A random substitutional alloy of In$_x$Ga$_{1-x}$P (x = 0.631) (#216) was studied in DFT-HSE06, where its computed electronic band gap E$_g$ with SOC included equals 1.77 eV and its computed bandgap bowing coefficient b equals 0.67 eV.